Simulation summary

[HSE06] zinc-blende SiGe (space group F-43m), Ga on Si's site next to P on Ge's site, an ordered alloy: binding energy of the complex for (Ga_{Si}–P_{Ge}) (q = 0) formed from Ga_{Si} (q = -1) + P_{Ge} (q = +1) (positive = bound) = 0.68 eV
[r2SCAN] CuAu-I ordered In0.5Ga0.5As (space group P-4m2), pair made of Te substituting for As and S substituting for As, chemically ordered alloy: binding energy of the complex for (S_{As}–Te_{As}) (q = +2) formed from S_{As} (q = +1) + Te_{As} (q = +1) (positive = bound) = -0.24 eV
[PBE0] β-gallium sesquioxide, pair made of Ti substituting for Ga and C substituting for O: binding energy of the complex for (C_{O}–Ti_{Ga}) (q = +1) formed from C_{O} (q = 0) + Ti_{Ga} (q = +1) (positive = bound) = -0.02 eV, binding energy of the complex for (C_{O}–Ti_{Ga}) (q = -1) formed from C_{O} (q = -1) + Ti_{Ga} (q = 0) (positive = bound) = 0.71 eV
[r2SCAN] monoclinic hafnium(IV) oxide, pair made of a Cu interstitial defect and S substituting for O (remark: S_O–Cu_i(+7) may not be converged; the host may rearrange around S_O–Cu_i(+7); a level of S_O–Cu_i may be missing): binding energy of the complex for (S_{O}–Cu_{i}) (q = +7) formed from S_{O} (q = +4) + Cu_{i} (q = +3) (positive = bound) = -1.74 eV
[HSE06] monoclinic zirconium(IV) oxide, pair made of Si substituting for Zr and Si substituting for Zr (remark: some electrons of Si_Zr–Si_Zr(-2) may be the host's own; a level of Si_Zr–Si_Zr may be missing): binding energy of the complex for (Si_{Zr}–Si_{Zr}) (q = -2) formed from Si_{Zr} (q = -1) + Si_{Zr} (q = -1) (positive = bound) = 0.95 eV
[HSE06] 2H-moly disulfide, pair made of O substituting for S and C substituting for S (remark: C_S–O_S(-1) has its parts in two layers): binding energy of the complex for Fermi level in the middle of the gap (positive = bound) = -0.03 eV, binding energy of the complex for Fermi level at the conduction band minimum (positive = bound) = -0.05 eV
[HSE06] aluminium nitride, pair made of Mg substituting for Al and Hf substituting for Al: binding energy of the complex for (Hf_{Al}–Mg_{Al}) (q = +1) formed from Hf_{Al} (q = +1) + Mg_{Al} (q = 0) (positive = bound) = 0.17 eV, binding energy of the complex for (Hf_{Al}–Mg_{Al}) (q = 0) formed from Hf_{Al} (q = +1) + Mg_{Al} (q = -1) (positive = bound) = 0.62 eV, binding energy of the complex for (Hf_{Al}–Mg_{Al}) (q = -1) formed from Hf_{Al} (q = 0) + Mg_{Al} (q = -1) (positive = bound) = 0.19 eV
[HSE06] gallium mononitride, pair made of a F interstitial defect and Si substituting for Ga (remark: F_i can rearrange into a lower defect): binding energy of the complex for (Si_{Ga}–F_{i}) (q = 0) formed from Si_{Ga} (q = +1) + F_{i} (q = -1) (positive = bound) = 0.48 eV
[HSE06] rhombohedral lanthanum aluminium oxide (space group R-3c), pair made of a vacant La site and Si substituting for Al (remark: the host may rearrange around Si_Al–v_La(+2); a lower state of Si_Al–v_La(+2) may be missing): binding energy of the complex for (Si_{Al}–Va_{La}) (q = +2) formed from Si_{Al} (q = +1) + Va_{La} (q = +1) (positive = bound) = 0.20 eV
[HSE06] gallium monoarsenide, pair made of a vacant Ga site and C substituting for As (remark: C_As–v_Ga can rearrange into a lower defect; v_Ga can rearrange into a lower defect): binding energy of the complex for Fermi level in the middle of the gap (positive = bound) = -0.51 eV, binding energy of the complex for Fermi level at the conduction band minimum (positive = bound) = -1.17 eV
[HSE06] ordered Hf0.5Zr0.5O2 (space group Pc), pair made of a vacant O site and Ta substituting for Hf, chemically ordered alloy: binding energy of the complex for Fermi level at the host's own trapped hole's level (positive = bound) = -0.02 eV, binding energy of the complex for Fermi level in the middle of the gap (positive = bound) = -0.02 eV, binding energy of the complex for neutral pair from neutral constituents (positive = bound) = 0.59 eV
[HSE06] aluminium arsenide, pair made of a vacant Al site and Te substituting for As (remark: v_Al(+1) can rearrange into a lower defect; v_Al can rearrange into a lower defect): binding energy of the complex for Fermi level at the valence band maximum (positive = bound) = 0.65 eV
[HSE06] alpha-quartz SiO2 (space group P3221), Al on Si's site next to S on O's site: binding energy of the complex for (Al_{Si}–S_{O}) (q = +2) formed from Al_{Si} (q = +1) + S_{O} (q = +1) (positive = bound) = 3.60 eV, binding energy of the complex for (Al_{Si}–S_{O}) (q = +1) formed from Al_{Si} (q = 0) + S_{O} (q = +1) (positive = bound) = 2.17 eV, binding energy of the complex for (Al_{Si}–S_{O}) (q = 0) formed from Al_{Si} (q = -1) + S_{O} (q = +1) (positive = bound) = 1.69 eV, binding energy of the complex for (Al_{Si}–S_{O}) (q = -1) formed from Al_{Si} (q = -1) + S_{O} (q = 0) (positive = bound) = 0.23 eV
[PBE0] bixbyite In2O3 (space group Ia-3), F on O's site next to a vacancy of In (remark: the host may rearrange around F_O–v_In(+2); the host may rearrange around v_In(+1)): binding energy of the complex for (F_{O}–Va_{In}) (q = +2) formed from F_{O} (q = +1) + Va_{In} (q = +1) (positive = bound) = 0.60 eV
[HSE06] tetragonal tin(II) oxide, pair made of a vacant Sn site and N substituting for O: binding energy of the complex for Fermi level at the valence band maximum (positive = bound) = -0.75 eV, binding energy of the complex for Fermi level in the middle of the gap (positive = bound) = -1.10 eV, binding energy of the complex for Fermi level at the conduction band minimum (positive = bound) = -1.10 eV, binding energy of the complex for neutral pair from neutral constituents (positive = bound) = -0.75 eV
[HSE06] elemental silicon, pair made of a N interstitial defect and a substitutional C dopant: binding energy of the complex for Fermi level at the valence band maximum (positive = bound) = 0.77 eV, binding energy of the complex for Fermi level in the middle of the gap (positive = bound) = 0.83 eV, binding energy of the complex for Fermi level at the conduction band minimum (positive = bound) = 0.72 eV, binding energy of the complex for neutral pair from neutral constituents (positive = bound) = 0.83 eV
[HSE06] InGaZnO4 (space group P2/m), Zn on Ga's site next to a vacancy of Ga, an ordered alloy (remark: the host may rearrange around Zn_Ga–v_Ga(0); the host may rearrange around v_Ga(0); v_Ga can rearrange into a lower defect): binding energy of the complex for (Zn_{Ga}–Va_{Ga}) (q = 0) formed from Zn_{Ga} (q = 0) + Va_{Ga} (q = 0) (positive = bound) = 1.16 eV
[r2SCAN] cadmium(II) telluride, pair made of Na substituting for Cd and In substituting for Cd: binding energy of the complex for (In_{Cd}–Na_{Cd}) (q = 0) formed from In_{Cd} (q = +1) + Na_{Cd} (q = -1) (positive = bound) = 0.31 eV
[HSE06] rutile TiO2 (space group P42/mnm), Ga on Ti's site next to a vacancy of O (remark: sensitive to the host's soft mode): binding energy of the complex for (Ga_{Ti}–Va_{O}) (q = +2) formed from Ga_{Ti} (q = 0) + Va_{O} (q = +2) (positive = bound) = 0.33 eV, binding energy of the complex for (Ga_{Ti}–Va_{O}) (q = +1) formed from Ga_{Ti} (q = -1) + Va_{O} (q = +2) (positive = bound) = 0.29 eV, binding energy of the complex for (Ga_{Ti}–Va_{O}) (q = 0) formed from Ga_{Ti} (q = -1) + Va_{O} (q = +1) (positive = bound) = 0.18 eV
[HSE06] 2H-tungsten(IV) selenide, pair made of a H interstitial defect and a H interstitial defect: binding energy of the complex for Fermi level at the valence band maximum (positive = bound) = -0.35 eV, binding energy of the complex for Fermi level in the middle of the gap (positive = bound) = 0.96 eV, binding energy of the complex for Fermi level at the conduction band minimum (positive = bound) = 1.86 eV, binding energy of the complex for neutral pair from neutral constituents (positive = bound) = 1.86 eV
[PBE0] hafnon (hafnium(IV) silicate), pair made of a vacant Si site and Ti substituting for Hf (remark: Ti_Hf–v_Si can rearrange into a lower defect; v_Si can rearrange into a lower defect): binding energy of the complex for (Ti_{Hf}–Va_{Si}) (q = -1) formed from Ti_{Hf} (q = 0) + Va_{Si} (q = -1) (positive = bound) = 0.87 eV, binding energy of the complex for (Ti_{Hf}–Va_{Si}) (q = -3) formed from Ti_{Hf} (q = 0) + Va_{Si} (q = -3) (positive = bound) = 1.30 eV
[HSE06] sinoite (disilicon dinitride oxide), pair made of a H interstitial defect and antisite O on the N sublattice (remark: O_N–H_i(+2) is lower with its parts further apart): binding energy of the complex for Fermi level at the valence band maximum (positive = bound) = -1.05 eV
[HSE06] zinc-blende InP (space group F-43m), Cd on In's site next to Zn on In's site (remark: the host may rearrange around Cd_In–Zn_In(0)): binding energy of the complex for Fermi level at the valence band maximum (positive = bound) = 0.22 eV, binding energy of the complex for neutral pair from neutral constituents (positive = bound) = 0.22 eV